Calculated properties

chalcopyrite cadmium germanium arsenide (I-42d)
functional: r2SCAN+rVV10
electron effective mass m_n* (density of states): 0.025 m0
effective DOS N_c (T = 300 K): 1e+17 per cm³
energy separation to the next conduction band: 1.16 eV
m_h: 0.18 m0
hole DOS effective mass: 0.24 m0
effective valence band density of states (300 K): 2.9e+18 per cm³
lab value: hole mass = 0.3 m_e (chalcopyrite, 300 K)

RbNp(AsO₄)₂ (R-3)
functional: r²SCAN
electron effective mass m_n* (density of states): 9.4 m0
effective DOS N_c (T = 300 K): 7.2e+20 per cm³
splitting between the lowest CB and the next like-spin CB: 0.00 eV
opposite-spin CB edge relative to the overall CB minimum: 0.64 eV
m_h: 19 m0
hole DOS effective mass: 12 m0